[DFT (r2SCAN)] cubic Y3CaH8 (No. 221): shear modulus μ = 52 GPa, tensile modulus = 126 GPa
[DFT (r2SCAN)] tetragonal PtIrZrMg (No. 119): Drude plasma frequency = 5.00 eV, rms Fermi velocity ⟨v_F²⟩^(1/2) = 7.93 ×10⁵ m/s, ρλ = 15.8 ×10⁻¹⁶ Ω m², lowest Drude plasma frequency = 2.27 eV, maximum plasma frequency = 8.04 eV, ρλ along the most favorable axis = 6.20 ×10⁻¹⁶ Ω m²
[DFT (r2SCAN)] Sr3CuGa2 (Pnma): avg. Bader vol. (Sr) = 23.9 Å^3, avg. Bader vol. (Cu) = 25.6 Å^3, avg. Bader vol. (Ga) = 42.9 Å^3
[DFT-PBEsol] CsAgGeF6 (P312): C33 = 24.52 GPa, C44 = 10.28 GPa, ν_VRH = 0.381, polycrystalline longitudinal sound velocity = 2.887 km/s, isotropic aggregate V_S = 1.268 km/s, elastic Debye temperature θ_D = 157.8 K